Calculated properties

| formula | space group | theory | result |
|---|---|---|---|
| Na2Cu3Se3 | Cmcm | r²SCAN+rVV10 | total magnetic moment 0.00 μB/formula unit |
| Cs2NaCo(CN)6 (cesium sodium hexacyanocobaltate(III)) | Fm-3m | r2SCAN meta-GGA | net moment per formula unit 0.00 μB |